formula & symmetry & method & result \\
\hline
orthorhombic CaTiO$_{3}$(100)/pyrochlore-type La$_{2}$Zr$_{2}$O$_{7}$(110) & - & r2SCAN+rVV10 & work of separation 1.01 J/m²; shortest distance across 2.03 Å; interface dipole 0.575 eV \\
MgTaPt6 & P4/mmm & r²SCAN & elastic constant (C11) 342 GPa; elastic constant (C12) 185 GPa; elastic constant (C13) 188 GPa; elastic constant (C33) 334 GPa; elastic constant (C44) 128 GPa; elastic constant (C66) 128 GPa \\
monoclinic Br4 Cs1 Mn1 Tl1 & #11 & r2SCAN+U+rVV10 & hole mass (along b) 0.55 m_e; hole mass (along a) 8.9 m_e \\
BaMgRhAl$_{2}$ & P4/mmm & r²SCAN & magnetisation 0.071 T; spin polarisation at Fermi level -26 % \\